| Crystal | Space group | System | Functional | Result |
|---|---|---|---|---|
| Nb$_{6}$FeAl | Pm$\bar{3}$, no. 200 | - | r²SCAN | 4d orbital population per Nb atom (occupied states) 4.3; occupied Nb 4d band center relative to the Fermi level -1.99 eV; 3d orbital population per Fe atom (occupied states) 6.6; occupied Fe 3d band center relative to the Fermi level -2.45 eV; 3p orbital population per Al atom (occupied states) 2.2; occupied Al 3p band center relative to the Fermi level -2.63 eV |
| HfCo2B2 | I4/mmm | - | r²SCAN | interband imaginary permittivity ε″ at 3 eV 9.8; interband imaginary permittivity ε″ at 5 eV 9.6 |
| SnS$_{2}$ | - | sheet, biaxial in-plane strain ε = +1.2% | r²SCAN | electron band mass 0.38 mₑ |
| monazite-type LaCrO₄ | - | - | r²SCAN+U | vibrational Helmholtz free energy at 50 K 67 meV/atom; vibrational Helmholtz free energy at 100 K 65 meV/atom; vibrational Helmholtz free energy at 200 K 53 meV/atom; vibrational Helmholtz free energy at 298 K 34 meV/atom; vibrational Helmholtz free energy at 600 K -59 meV/atom; vibrational Helmholtz free energy at 1000 K -239 meV/atom |